DFT results

Q: What does r2SCAN give for inverse spinel MnCo2O4 (Imma)?
A: The volume of the unit cell (Z = 4) is 283.1 Å³.

Task: estimate the AM05 result for ZrMg2GeO6 (R3).
Answer: volume of the conventional unit cell (hexagonal axes, Z = 3) 322.5 Å³

Task: estimate the r2SCAN result for Sc2PdGa2 intermetallic (C2/m).
Answer: unit-cell volume 371.6 Å³ and number of atoms in the cell 20

Task: estimate the r2SCAN result for Pb4Hg3S6Se (R3m).
Answer: unit cell volume (hexagonal axes) 1324 Å³ and number of atoms in the cell 42